Calculated properties

B4LaRu4 [P42/n]
functional: DFT-r2SCAN
nearest-neighbour B–B distance: 1.80 angstrom
nearest-neighbour Ru–B distance: 2.13 angstrom
nearest-neighbour La–B distance: 2.96 angstrom

Al3Ni2RhZr3 [P-62m]
functional: DFT-r2SCAN
nearest-neighbour Rh–Al distance: 2.52 angstrom
nearest-neighbour Ni–Al distance: 2.60 angstrom
nearest-neighbour Zr–Ni distance: 2.74 angstrom

As2In2Sr [P63/mmc]
functional: r2SCAN+rVV10
nearest-neighbour In–As distance: 2.71 angstrom
nearest-neighbour Sr–As distance: 3.14 angstrom

EuF6Rb2 [P-3m1]
functional: DFT-r2SCAN
nearest-neighbour Eu–F distance: 2.13 angstrom
nearest-neighbour Rb–F distance: 2.88 angstrom

AgCaF6Rb2 [P4/mmm]
functional: DFT-r2SCAN
nearest-neighbour Ag–F distance: 2.14 angstrom
nearest-neighbour Ca–F distance: 2.21 angstrom
nearest-neighbour Rb–F distance: 3.04 angstrom

Ba2CuO6U [I4/m]
functional: r2SCAN+U
nearest-neighbour Cu–O distance: 1.99 angstrom
nearest-neighbour U–O distance: 2.03 angstrom
nearest-neighbour Ba–O distance: 2.89 angstrom

AlAuBr5 [C2/c]
functional: r2SCAN+rVV10
nearest-neighbour Al–Br distance: 2.25 angstrom
nearest-neighbour Au–Br distance: 2.48 angstrom

Bi2F4O [C2/c]
functional: r2SCAN+rVV10
nearest-neighbour Bi–O distance: 2.27 angstrom
nearest-neighbour Bi–F distance: 2.30 angstrom

EuB6 (europium hexaboride) [Pm-3m]
functional: DFT-r2SCAN
nearest-neighbour B–B distance: 1.67 angstrom
nearest-neighbour Eu–B distance: 3.05 angstrom

Nb2Rh9Ga [P4/mmm]
functional: DFT-r2SCAN
nearest-neighbour Nb–Rh distance: 2.68 angstrom
nearest-neighbour Rh–Ga distance: 2.71 angstrom
nearest-neighbour Rh–Rh distance: 2.71 angstrom

As2Pd8Pt [C2/m]
functional: DFT-r2SCAN
nearest-neighbour Pd–As distance: 2.40 angstrom
nearest-neighbour Pd–Pt distance: 2.68 angstrom

BaRhSn4 [Cmcm]
functional: DFT-r2SCAN
nearest-neighbour Rh–Sn distance: 2.60 angstrom
nearest-neighbour Sn–Sn distance: 3.05 angstrom
nearest-neighbour Ba–Sn distance: 3.41 angstrom

ordered TiI2.5Br0.5 [Amm2]
functional: r2SCAN+U+rVV10
nearest-neighbour Ti–Br distance: 2.60 angstrom
nearest-neighbour Ti–I distance: 2.81 angstrom

Al5Pt11 [P2/m]
functional: DFT-r2SCAN
nearest-neighbour Pt–Al distance: 2.51 angstrom
nearest-neighbour Pt–Pt distance: 2.72 angstrom

Ca2NiRhSn2 [Pmc21]
functional: DFT-r2SCAN
nearest-neighbour Ni–Sn distance: 2.60 angstrom
nearest-neighbour Rh–Sn distance: 2.69 angstrom
nearest-neighbour Ca–Rh distance: 2.99 angstrom

yellow-phase rubidium tin iodide [Pnma]
functional: r2SCAN+rVV10
nearest-neighbour Sn–I distance: 2.99 angstrom
nearest-neighbour Rb–I distance: 3.78 angstrom